Simulation summary

NiTe$_2$O$_5$ (Pnma, orthorhombic) was studied in r2SCANh, where its total magnetic moment per atom equals 0.00 Bohr magnetons per atom.
Within r2SCAN, HfMn$_4$Pt$_{15}$ (P4/mmm, tetragonal) is found to have a total magnetic moment per atom of 0.93 Bohr magnetons per atom.